DFT results

## monoclinic Ba₂CuTeO₆ (space group No. 12)
rev-vdW-DF2 results
conventional cell volume: 576.4 Å³
number of formula units Z: 4

## orthorhombic Fe₃B₂ (iron boride) (space group No. 65)
DFT-r2SCAN results
cell volume V (10 atoms): 89.90 Å³
volume per atom: 8.990 Å³

## orthorhombic Cu₂HgSnTe₄ (copper mercury tin telluride) (space group No. 42)
DFT-r2SCAN results
unit cell volume (Z = 4): 970.2 Å³
volume per atom: 30.32 Å³

## tetragonal Ba₂SnTiO₆ (barium tin titanium oxide) (space group No. 123)
DFT-PBE results
unit cell volume: 139.1 Å³
number of formula units Z: 1

## monoclinic Bi₃P (bismuth phosphide) (space group No. 8)
PET-OMat-S (machine-learned potential) results
volume of the unit cell (Z = 2): 256.5 Å³

## hcp Zn (space group P63/mmc)
MACE-MPA-0 (machine-learned potential) results
unit cell volume (2 atoms): 30.37 Å³

## tetragonal Zr₂NbSi₂ (zirconium niobium silicide) (space group No. 127)
DFT-r2SCAN results
unit cell volume: 177.5 Å³
number of formula units Z: 2

## triclinic Ge₂SnSi₃C₆ (space group No. 1)
SOGGA results
cell volume (Z = 1): 143.7 Å³

## hexagonal NbPdSi (niobium palladium silicide) (space group No. 194)
mBEEF results
cell volume V: 89.16 Å³
number of formula units Z: 2

## CrSe2 (space group P63/mmc)
DFT (LDA) results
conventional cell volume: 107.5 Å³
number of formula units Z: 2

## orthorhombic CdSeO₄ (space group No. 63)
DFT-PBE results
unit cell volume: 364.3 Å³
number of atoms in the cell: 24

## rhombohedral Cd₂SSe (space group No. 160)
Stillinger-Weber (force field) results
volume of the unit cell (hexagonal axes): 314.8 Å³
number of formula units Z: 3

## cubic Zr₃AuN (zirconium gold nitride) (space group No. 221)
DFT-r2SCAN results
volume of the unit cell (5 atoms): 87.85 Å³
volume per atom: 17.57 Å³

## ScRe5Sn2C2 (space group I4/mmm)
DFT-PBEsol results
conventional cell volume (Z = 2): 290.2 Å³
volume per atom: 14.51 Å³

## hexagonal Mg-Pd compound Mg₅Pd (space group No. 189)
optB88-vdW results
volume of the conventional unit cell (6 atoms): 117.6 Å³

## hexagonal HfTi₅N₆ (hafnium titanium nitride) (space group No. 187)
DFT-HSE06 results
unit-cell volume: 116.4 Å³
number of atoms in the cell: 12